DFT results

compound  space group  method  remark  net magnetic moment [μB/formula unit]
Si2H6S  P42nm  r2SCAN+D4  -  0.00
Rh2GeTe  P2_1/c, #14  PBEsol  -  0.00
CaPa2MoO8  Cmmm, #65  r2SCAN  -  2.00
CaFe2In9  P6/mmm  r2SCAN  -  0.00
ThSiTe  I4/mmm, #139  PBE  -  0.00
Pb2Bi2Se5  P-3m1, #164  r2SCAN+rVV10  -  0.00
CoPt3O6  Cmmm, #65  r2SCAN  -  0.00
Ir8As23N  Pm, #6  HSE06  -  0.00
KCuZrS3  Cmcm, #63  r2SCAN+rVV10  -  0.00
FePtB  Fmmm, #69  PW91  another spin order may be lower  2.46
Co2FeGa  P4/mmm, #123  BLYP  other calculations of this phase find no net moment  4.98
Co2AgPd  P2_1/m, #11  HSE06  another spin order may be lower  4.42
AgCuMnSiTe4  I-4  r2SCAN+rVV10  another spin order may be lower  5.00
FeMo2O7  P-1  r2SCAN+U  -  4.0
SrCaGaSbO6  R3, #146  r2SCAN  -  0.00
TiSi5O12  I222, #23  r2SCAN  -  0.00
ZrRhGa  P-62m, #189  r2SCAN  -  0.00
NbTe4Br  C2/c, #15  r2SCAN+rVV10  -  0.00
ZnGaGeN3  Cm, #8  r2SCAN  -  0.00
V3Se4  C2/m, #12  LDA  other calculations of this phase find no net moment  1.94
NbV2MoS6  R3, #146  PBE  another spin order may be lower  0.73
Al4CO4  Cmc21  r2SCAN  -  0.00
MnCoTe  F-43m  PBEsol  -  4.00
AlFeO3  R3c  PBEsol+SOC  not the ground state  4.99
GaV4S8  F-43m, #216  r2SCAN  -  5.00
Tl2TeS  Fmmm, #69  r2SCAN  -  0.00
V2Ni5Pt5  C2/m, #12  r2SCAN  -  1.06
SbPO4  I4_1/amd, #141  r2SCAN  -  0.00
LiBa24Sb6I29  C2/m, #12  HSEsol  -  0.00
YTiGe  I4/mmm  LDA  -  0.00
Pd2InGa  P4/mmm  r2SCAN  -  0.00
CoPt5  P4/mmm  SOGGA  -  2.86